Q: What does r²SCAN give for Mo4WSc [No. 12]?
A: The nearest-neighbour spacing d(Mo–Mo) is 2.64 Å, the nearest-neighbour W–Mo distance is 2.78 Å and the nearest-neighbour Sc–Mo distance is 2.83 Å.

Q: What does r²SCAN give for ZnAgCsSe2 [No. 119]?
A: The cell volume per atom is 27.3 Å3/atom.

Task: estimate the r2SCAN+rVV10 result for GaSe2 [No. 2].
Answer: bulk modulus K 24 GPa

Task: estimate the r2SCAN+rVV10 result for a film of Ta(110) [Im-3m] on PdSe2(001) [Pbca].
Answer: shortest nearest-neighbor distance across the interface 2.56 Å and interfacial dipole 0.10 eV

Q: What does HSE give for MgV2O6 [C2/m] (-2.4% biaxial strain in the (010) plane, other dimensions held)?
A: The calculated E_gap is 4.36 eV.

Task: estimate the r²SCAN result for Nd3Te2 [No. 62].
Answer: bulk modulus K 61 GPa

Q: What does r2SCAN+U give for CrS2IO8 [No. 12]?
A: The E_above_hull is 48 meV per atom, the ρ is 3.23 g cm⁻³ and the formation energy E_f calculated with spin–orbit coupling (SOC) is -1.465 eV/atom.

Q: What does r²SCAN give for H_i–H_i in cubic yttrium oxide?
A: The metastable ε(+2/+1) − Ev is 3.86 eV, the metastable ε(+1/0) − Ev is 0.75 eV, the metastable ε(0/-1) − Ev is 4.44 eV and the metastable ε(-1/-2) − Ev is 1.68 eV.